Computed values

CsSrAlSe3 (Cmcm) by r²SCAN+rVV10 => unit cell volume (24 atoms) 801.1 Å³
Ag2CuS2 (P21/c) by vdW-DF => conventional cell volume (10 atoms) 202.8 Å³